DFT results

When Mn₃Re₃Cd₂Ge₄ (space group Cmmm) is calculated with PBEsol, the net moment is 0.62 μB/atom. When TlBi₂O₄Br (space group P4/mmm) is calculated with r2SCAN shifted to the HSE06 gap, the refractive index at long wavelengths is 2.35, the electronic permittivity is 5.55, the refractive index at 589 nm is 2.47, the birefringence at long wavelengths is 0.101, the birefringence at 589 nm is 0.106 and the onset of direct absorption at 1 per μm is 3.06 eV. When Ge₂MoF₈ (space group P1̄) is calculated with HSE06, the calculated band gap is 2.25 eV. We ran r2SCAN+rVV10 on Rb3Ba2NpS6 (space group C2/m) and found that its electron density of states mass is 4.2 m_e, its effective density of conduction states at 300 K is 2.1e+20 per cm³, its distance to the next conduction band of its spin is 0.01 eV, its hole mass is 7.1 m_e, its hole density of states mass is 5.3 m_e and its effective density of valence states at 300 K is 3e+20 per cm³. We ran vdW-DF2 on BaCaSb (space group P4/nmm) and found that its calculated band gap is 0.00 eV. We ran LDA on TiRu₆Rh (space group Fm3̄m) and found that its density of states within about 0.2 eV of the Fermi level is 1.001 states/eV per atom. When a neutral H vacancy defect in K₂H₆SnO₆ (space group R3̄) (supercell size: 60 atoms) is calculated with v2-sregTM, the net spin moment of the cell is 1.001 μB and the largest spin moment on one atom is 0.675 μB. We ran HSE06 on Mn3SnO8 (space group P2) and found that its calculated least direct gap is 2.39 eV and its calculated band gap with spin-orbit coupling is 2.22 eV. When a single aluminum impurity atom in epsilon-cobalt monosilicide is calculated with r2SCAN (remark: it replaces Si; with a chemical potential of -0.96 eV for the replaced atom), the heat of solution from its element is -0.91 eV. When Rh₂NbGa (space group P4/mmm) is calculated with r2SCAN, the elastic constant (C11) is 381 GPa, the elastic constant (C12) is 131 GPa, the elastic constant (C13) is 176 GPa, the elastic constant (C33) is 340 GPa, the elastic constant (C44) is 123 GPa and the elastic constant (C66) is 79.0 GPa. When Sr₂PtGa (space group R3m) is calculated with r2SCAN+rVV10, the interband ε2 (3 eV) is 2.9 and the interband ε2 (5 eV) is 3.0. We ran r2SCAN+rVV10 on La₄TeSeS₂ (space group P2/m) and found that its states at the Fermi level per eV per atom of its element (La 5d) is 0.54, its states at the Fermi level per eV per atom of its element (La 4f) is 0.12, its states at the Fermi level per eV per atom of its element (Te 5s) is 0.002, its states at the Fermi level per eV per atom of its element (Te 5p) is 0.054, its states at the Fermi level per eV per atom of its element (Se 4p) is 0.044 and its states at the Fermi level per eV per atom of its element (S 3p) is 0.031. When interstitial Sn (Snᵢ) diffusion in zinc blende indium(III) phosphide (q = +2) is calculated with HSE06, the migration barrier (in all three dimensions) is 0.96 eV. We ran r2SCAN on Sr₅Cu₂Ga (space group I4/mcm) and found that its field gradient Vzz (Cu) is -2.15 ×10²¹ V/m², its field gradient's asymmetry (Cu) is 0.94, its quadrupole coupling size (Cu) is 11.4 MHz and its highest NQR line (Cu) is 6.51 MHz. We ran r2SCAN on LaTiPO (space group P4/nmm) and found that its shear modulus is 42.6 GPa, its Young's modulus is 110 GPa, its Poisson ratio is 0.29, its density is 5.14 g/cm³, its hydrostatic bulk modulus is 87.9 GPa and its universal anisotropy index is 0.28. When PtCoO₂(0001)/monoclinic BiVO₄(110) is calculated with r2SCAN+rVV10 (remark: this method failed a lab check: work of separation), the work of separation is 2.31 J/m². We ran r2SCAN with HSE06 band edges on interstitial O in alpha-PbO2-type SnO2 (space group Pbcn) and found that its zero phonon line (electron capture at charge +1) is 1.71 eV, its relaxation energy (electron capture at charge +1) is 1.22 eV, its mean phonon energy (electron capture at charge +1) is 57 meV, its lower bound on the Huang Rhys factor (electron capture at charge +1) is 21.5 and its classical barrier to nonradiative capture (electron capture at charge +1) is 0.05 eV. We ran r2SCAN on Tl₄TiO₄ (space group I4̄) and found that its net moment is 0.00 μB/atom. We ran r2SCAN+rVV10 shifted to the HSE06 gap on HgP₂ (space group R3m) and found that its refractive index at long wavelengths is 4.15, its electronic permittivity is 17.3, its refractive index at 589 nm is 3.36, its birefringence at long wavelengths is 0.923, its birefringence at 589 nm is 0.071 and its onset of direct absorption at 1 per μm is 1.05 eV. We ran r2SCAN with spin–orbit coupling on holes in wurtzite-stannite Cu₂HgSiSe₄ (remark: The undoped crystal's own electrons and holes change the coefficient by 10 μV/K or more up to 10¹⁹ per cm³ at 600 K and up to 10²⁰ at 900 K, and the second set's often at heavier doping and lower temperature too. Those values, of which some even have their sign reversed, hang on the gap, and on giving electrons and holes the same relaxation time. r2SCAN usually makes a gap too narrow. HSE06 gives these bands a gap of 1.01 eV) and found that its Seebeck coefficient at 300 K (doping 1e+18 per cm³) is 488 μV/K, its Seebeck coefficient at 300 K (doping 1e+19 per cm³) is 301 μV/K, its Seebeck coefficient at 300 K (doping 1e+20 per cm³) is 156 μV/K and its Seebeck coefficient at 300 K (doping 1e+21 per cm³) is 65 μV/K. When Mg₃Rh₃Bi (space group R3̄m) is calculated with r2SCAN, the resistivity times mean free path along worst axis is 22.5 ×10⁻¹⁶ Ω m². We ran r2SCAN on Tl₂Cr₃O₁₂ (space group Pbcn) and found that its electrons per atom (filled shells, Tl 6s) is 0.7, its band centre from the valence band top (filled shells, Tl 6s) is -5.46 eV, its electrons per atom (filled shells, Tl 6p) is 0.6, its band centre from the valence band top (filled shells, Tl 6p) is -3.48 eV, its electrons per atom (filled shells, Cr 3d) is 3.9 and its band centre from the valence band top (filled shells, Cr 3d) is -3.43 eV. We ran r2SCAN+rVV10 on K₂AgSnBr₆ (space group I4/m) and found that its states at the Fermi level is 0.17 per eV per atom. When NiPd₅Hg₄ (space group P4/mmm) (double counting: fixed, bands: pbesol, kelvin: 600) is calculated with PBEsol+DMFT at 600 K with a fixed double counting, paramagnetic, the paramagnet's gap by DMFT is 0.0 eV, the paramagnet's largest lasting local moment along one axis by DMFT is 0.85 μB and the largest instantaneous local moment along one axis by DMFT is 1.07 μB.